DFT results

Q: What does MACE-MPA-0 (machine-learned potential) give for Rh2BiSbS2 in P2_1 (4/4 superlattice)?
A: The average volume per atom is 19 Å³ per atom.

Task: estimate the LDA result for a freestanding sheet of AgCrO3F in C2/m (1L nanosheet).
Answer: hole effective mass (harmonic mean over directions) 2.676 m0

Task: estimate the r²SCAN+rVV10 with HSE06 band edges result for interstitial Ru in zinc-blende GaSb in F-43m (in the growth that favours it most).
Answer: formation energy E_f of the defect with charge +2 for a Fermi level at the top of the valence band 3.40 eV, formation energy E_f of the defect with charge +1 for a Fermi level at the top of the valence band 3.08 eV, formation energy E_f of the defect with charge -1 for a Fermi level at the top of the valence band 4.29 eV and formation energy E_f of the defect with charge -2 for a Fermi level at the top of the valence band 5.08 eV

Task: estimate the r2SCAN result for Ga2AlBAs4 in R3m.
Answer: softest optical mode frequency at q = 0 (negative if unstable) 56.19 cm⁻¹, lattice thermal conductivity at 300 K, averaged over x, y and z 20.58 W m-1 K-1, κL (⊥ c, 300 K) 22.19 W m-1 K-1 and Tr(κL)/3 at 300 K with zero isotopic mass variance 20.94 W m-1 K-1

Q: What does r²SCAN+rVV10 give for YSc2Te3 in P6_3/mmc?
A: The maximum magnetic moment on an individual atom is 0.43 μ_B, the saturation magnetization is 0.14 T, the absolute value of the spin polarization at EF is 18 % and the FM stabilisation energy against the most favourable competing order is 6 meV per magnetic atom.

Task: estimate the r2SCAN result for Cs2KRhF6 in Fm-3m.
Answer: average volume per atom 19 Å³ per atom

Task: estimate the MACE-MPA-0 (machine-learned potential) result for CaMg5As4 in P-3m1 (biaxially strained by -4.5% in the (10-10) plane).
Answer: softest optical mode frequency at q = 0 (negative if unstable) 66.82 cm⁻¹

Task: estimate the a dielectric-dependent hybrid + SOC result for β-AlIn0.25Ga0.75O3/β-Al0.5Ga1.5O3 on β-Ga2O3(−201).
Answer: barrier height for electrons going from β-AlIn0.25Ga0.75O3 to β-Al0.5Ga1.5O3 -0.313 eV, calculated band gap of β-AlIn0.25Ga0.75O3 5.75 eV and calculated band gap of β-Al0.5Ga1.5O3 5.41 eV

Q: What does r²SCAN+rVV10 give for a-InSiOx (In:Si = 88:12) (remark: a learned potential made the glass)?
A: The Born effective charge averaged over In atoms is 3.25 e, the Born effective charge averaged over O atoms is -2.08 e and the Born effective charge averaged over Si atoms is 3.23 e.

Task: estimate the r2SCAN result for Ra2InRuO6 in Fm-3m.
Answer: calculated VBM–CBM gap 1.3 eV

Task: estimate the HSE06 + SOC result for hole-type charge carriers in MgZnSe2 in Pmn2_1.
Answer: (S²σ/τ)_max at T = 300 K 8.6 ×10¹⁰ W/(m K² s), (S²σ/τ)_max at T = 600 K 23 ×10¹⁰ W/(m K² s) and (S²σ/τ)_max at T = 900 K 42 ×10¹⁰ W/(m K² s)

Q: What does r2SCAN give for Mg2Nb2O7 in C2/m?
A: The bulk modulus is 110 GPa.